Calculated properties

Within r²SCAN+rVV10, CeNpSe<sub>2</sub>S in Cmcm, orthorhombic is found to have an on-site magnetic moment m_Ce of 1.02 μ_B, an on-site magnetic moment m_Np of 3.59 μ_B and an on-site magnetic moment m_Se of -0.05 μ_B.
C10H18N2O7 in Pc was studied in r²SCAN+rVV10, where its Pugh's ratio B/G equals 2.09, its compressional wave velocity equals 4.75 km/s, its shear sound velocity equals 2.57 km/s, its average elastic wave velocity v<sub>m</sub> equals 2.87 km/s, its θ<sub>D</sub> equals 435 K and its κ<sub>min</sub> equals 1.4 W/mK.
TiCoNiSi in F-43m, cubic was studied in DFT-r2SCAN, where its net magnetic moment μ equals 0.00 μB per atom.
Mg<sub>4</sub>Pd<sub>2</sub>Zn in P4/mmm, tetragonal was studied in DFT-r2SCAN, where its calculated bandgap energy equals 0.00 eV.
Within DFT-r2SCAN, La2ZnSi in Fm-3m is found to have a reflectivity (450 nm) of 62 %, a reflectivity (550 nm) of 54 %, a reflectivity (633 nm) of 51 % and a reflectivity (650 nm) of 52 %.
Ca<sub>2</sub>FeTeO<sub>6</sub> in P-1, triclinic was studied in r²SCAN+U, where its electron effective mass at 17° from the c axis equals 0.44 m0, its electron m* at 22° relative to [011] equals 0.51 m0 and its conduction-band effective mass at 18° from the a axis equals 0.63 m0.
Cs<sub>5</sub>SiBiAs<sub>2</sub> in P2<sub>1</sub>/m, monoclinic was studied in G0W0 with spin-orbit coupling, where its calculated bandgap energy equals 1.18 eV.
The (010) surface of α-Mg2P2O7 in P21/c (ending in Mg over Mg and 2 O, from the bulk band edges) was studied in DFT-HSE06, where its surface ionisation energy equals 7.56 eV.